Simulation summary

Cr₄OF₁₁ [P2] was studied in r2SCAN+U, where its net magnetic moment equals 0.7 μB/atom.
NbSr₃O₆ [P2₁/c] was studied in DFT-r2SCAN, where its net magnetic moment equals 0.1 μB/atom.